When Y2Ag3ScTe6 (C2/m, No. 12) is calculated with r2SCAN+rVV10, the energy above hull is 64 meV/atom, the cohesive energy is 4.09 eV/atom, the density is 6.50 g/cm³ and the formation energy with spin-orbit coupling is -0.959 eV/atom.

We ran r2SCAN+rVV10 on HfHTeBr (R3m, No. 160) and found that its energy above hull is 0.0 meV/atom, its cohesive energy is 4.30 eV/atom, its density is 7.72 g/cm³ and its formation energy with spin-orbit coupling is -1.037 eV/atom.